Calculated properties

Within r2SCAN+rVV10, TaHS$_2$ (P-62c) is found to have a sliding energy barrier of 0.13 meV/Å^2 and an interlayer sliding barrier (at the harder gap if there are two) of 0.13 meV/Å^2.